Simulation summary

At the MACE-MPA-0 (machine-learned potential) level, TaW2Mo3C6 in P3m1 shows a conventional cell volume of 125.9 Å³, a number of atoms in the cell of 12 and a volume per atom of 10.49 Å³. According to PBE+U, double perovskite Ca3WO6 has a conventional cell volume (20 atoms) of 263.8 Å³.